When the (11-23) surface plane of C4 Ca1 O12 Zn3 (R32) (O termination above 2 O, O and Ca, from the bulk band edges) is calculated with r²SCAN, the valence band maximum below the vacuum level is 6.73 eV.

We ran HSE06 on the La 3d5/2 core level of orthorhombic perovskite LaScO3 and found that its VBM-referenced binding energy (BE) is 827.03 eV.

We ran r2SCAN+rVV10 on As1 La4 Se3 (Pm-3m) and found that its Fermi-level density of states is 0.49 per eV per atom.

We ran r²SCAN on B6 O12 Te1 (R-3) and found that its cell volume per atom is 10.2 Å3/atom.

We ran AM05 on F6 Ge1 K2 Mn1 (R-3) (spin-parallel state) and found that its maximum local spin moment is 4.534 μ_B.

When Pb1 Pd2 Pr2 (P4/mbm) is calculated with r²SCAN, the Fermi-level density of states is 0.56 per eV per atom.

We ran r²SCAN on Au3 Bi1 Sr2 (Imm2) and found that its theoretical energy gap is 0.00 eV.

We ran r²SCAN on Sr2O(CN2) (R-3m) and found that its u_rms of Sr along c at 298 K is 0.094 Å, its square root of the mean-square displacement (MSD) of Sr along an axis normal to c at 298 K is 0.095 Å, its u_rms of C along c at 298 K is 0.086 Å, its square root of the mean-square displacement (MSD) of C along an axis normal to c at 298 K is 0.098 Å, its u_rms of O along c at 298 K is 0.098 Å and its square root of the mean-square displacement (MSD) of O along an axis normal to c at 298 K is 0.105 Å.

We ran r²SCAN on a neutral vacant Ag site in Ag2 Mg1 S4 Sn1 (P-42m) (Ag-rich regime) and found that its ΔE_f is 1.07 eV.

We ran LDA on Al6 La1 Mn2 Y1 (Fm-3m) and found that its N(E) within ~0.2 eV of E_F is 0.379 states/eV per atom.

We ran AMSET without the carriers' screening of phonons (r2SCAN's bands fitted to HSE06's, with spin-orbit coupling) on Cd1 Te5 Zn4 (P3m1) and found that its ratio of POP to total scattering rate for electrons in the pristine crystal at T = 600 K is 94 %, its best-to-worst-axis S²σ ratio at 600 K from AMSET, at the electron concentration that maximizes the best-axis S²σ is 36.6, its peak n-type thermoelectric power factor S²σ at 600 K along the most favorable axis, from AMSET is 7.4 μW/(cm K²), its electrical conductivity σ calculated with AMSET for 10¹⁹ cm⁻³ electron doping at 600 K is 185 S/cm and its electron drift mobility μ computed using AMSET at a carrier density of 10¹⁹ cm⁻³ and 600 K is 116 cm2/V·s.

We ran r2SCAN+rVV10 on Ag3InAl2Se6 (I-4) and found that its CBM effective mass is 0.15 mₑ.